Formula; Space group; Method; Unit cell volume (hexagonal axes) [Å³]; Number of atoms in the cell; Volume per atom [Å³]
rhombohedral La3CaNaO6; No. 167; r2SCAN; 1006; 66; 15.25